Simulation summary

| crystal | symmetry | theory | electric field gradient V$_{zz}$ at Sn [×10²¹ V/m²] | EFG asymmetry parameter η at the Sn site | electric field gradient V$_{zz}$ at S [×10²¹ V/m²] | EFG asymmetry parameter η at the S site | S quadrupolar coupling constant C$_Q$ (absolute value) [MHz] | highest S NQR frequency [MHz] |
|---|---|---|---|---|---|---|---|---|
| rhombohedral Y$_8$Sn$_3$Te$_4$S | No. 166 | r²SCAN+rVV10 | 0.88 | 0.66 | 1.04 | 0.00 | 1.75 | 0.874 |